Computed values

PET-OMat-S (machine-learned potential) gives Ta2VN3 (tantalum vanadium nitride) in P-6m2 a unit cell volume (Z = 1) of 61.42 Å³ and a volume per atom of 10.24 Å³.

DFT (r2SCAN) gives KBr in P42/mmc a conventional cell volume of 192.8 Å³ and a number of atoms in the cell of 4.